Simulation summary

Y$_2$SSe$_2$ (space group Immm, #71) was studied in DFT (LDA), where its unit cell volume (Z = 2) equals 259.3 Å³. Within EAM (force field), MgPt4NiPd3 (space group Fmm2) is found to have a unit cell volume of 534.0 Å³ and a number of formula units Z of 4. HfTaNiSi$_3$ (space group Amm2, #38) was studied in DFT-r2SCAN, where its unit cell volume equals 182.5 Å³, its number of atoms in the cell equals 12 and its volume per atom equals 15.21 Å³. SnGeSi$_2$O$_8$ (space group C2, #5) was studied in DFT-PBE, where its unit cell volume equals 389.8 Å³ and its number of atoms in the cell equals 24.